formula & symmetry & functional & result \\
\hline
Cs5AgF6 & C2/m & r2SCAN & conventional cell volume 609.6 Å³; number of formula units Z 2 \\
Ta2NbMoC3 & No. 160 & r2SCAN+D3(BJ)+SOC & conventional cell volume (hexagonal axes, 21 atoms) 250.5 Å³ \\
marcasite-type RuN2 & - & HSE06 & conventional cell volume (6 atoms) 52.84 Å³ \\
Ti3Ga & No. 139 & PET-OMAD-S (machine-learned potential) & conventional cell volume (8 atoms) 125.8 Å³ \\
InGaBP3 & P63mc & GAM & conventional cell volume (Z = 2) 231.1 Å³ \\
LaNi2Ge2 & I4/mmm & WC & conventional cell volume (Z = 2) 170.1 Å³ \\
NaCN2H & No. 57 & r2SCAN+rVV10 & conventional cell volume 225.0 Å³; number of atoms in the cell 20; volume per atom 11.25 Å³ \\
CsCaCuSe2 & No. 67 & PET-OMat-S (machine-learned potential) & conventional cell volume (Z = 4) 690.5 Å³; volume per atom 34.53 Å³ \\
SiGe & P3m1 & PET-OMat-S (machine-learned potential) & conventional cell volume 175.8 Å³; number of formula units Z 4; volume per atom 21.97 Å³ \\
Pt14Te25 & P3 & optB86b-vdW & conventional cell volume (39 atoms) 954.7 Å³; volume per atom 24.48 Å³ \\
Fe2Mo2O9 & No. 36 & r2SCAN+U & conventional cell volume 751.9 Å³; number of atoms in the cell 52; volume per atom 14.46 Å³ \\
Hf4AlGaS & No. 2 & r2SCAN & conventional cell volume 263.2 Å³; number of formula units Z 2 \\
Rb2MnCl5 & No. 63 & r2SCAN+U & conventional cell volume 980.8 Å³; number of atoms in the cell 32 \\
YbGe(PO4)2 & C2/c & r2SCAN & conventional cell volume (Z = 4) 560.2 Å³ \\
RuCo2Ni2Al5 & No. 38 & PBEsol & conventional cell volume (20 atoms) 237.6 Å³ \\
CsRbPa2Se6 & No. 225 & r2SCAN & conventional cell volume 1336 Å³; number of formula units Z 4; volume per atom 33.41 Å³ \\
ZnCo2Cl6 & No. 15 & r2SCAN+U+rVV10 & conventional cell volume 881.6 Å³; number of atoms in the cell 36; volume per atom 24.49 Å³ \\
CsNbF3 & No. 221 & GAM & conventional cell volume 89.37 Å³; number of atoms in the cell 5 \\
Ba2CeZnS5 & No. 36 & r2SCAN+rVV10 & conventional cell volume 938.5 Å³; number of atoms in the cell 36 \\
Fe14CoPt & No. 139 & EAM (force field) & conventional cell volume 370.9 Å³; number of atoms in the cell 32 \\
In5AsSb4 & No. 82 & r2SCAN & conventional cell volume (20 atoms) 675.8 Å³ \\
CsAuPuS3 & No. 63 & r2SCAN+rVV10 & conventional cell volume (Z = 4) 645.6 Å³; volume per atom 26.90 Å³ \\
TiNb3Co8 & No. 115 & MACE-MPA-0 (machine-learned potential) & conventional cell volume 152.5 Å³; number of formula units Z 1 \\
Pt2CuAl & No. 139 & MACE-MPA-0 (machine-learned potential) & conventional cell volume 112.7 Å³; number of formula units Z 2; volume per atom 14.08 Å³ \\